DFT results

At the rVV10 level, L12 LuPd3 shows a volume of the unit cell of 69.76 Å³ and a number of formula units Z of 1. According to LDA, ScAl3N4 [P3m1] has a cell volume (8 atoms) of 88.76 Å³. At the rSCAN level, WMn2In [No. 123] (remark: doubtful) shows a unit cell volume of 63.76 Å³ and a number of atoms in the cell of 4. At the PBE+U level, Na11Li3Co2O9 [No. 143] shows a volume of the conventional unit cell (Z = 1) of 336.5 Å³ and a volume per atom of 13.46 Å³. According to SevenNet-l3i5 (machine-learned potential), Zr2CN [No. 123] has a unit cell volume of 51.11 Å³ and a number of atoms in the cell of 4. At the BLYP+D3 level, LuAgS2 [I41md] (remark: doubtful) shows a volume of the conventional unit cell (16 atoms) of 334.4 Å³. According to r2SCAN+rVV10, Heusler Co2FeSn has a cell volume V of 209.7 Å³, a number of formula units Z of 4 and a volume per atom of 13.11 Å³. According to r2SCAN, Ag3NbSe3Te [R3m] has a unit cell volume (hexagonal axes, Z = 3) of 730.6 Å³.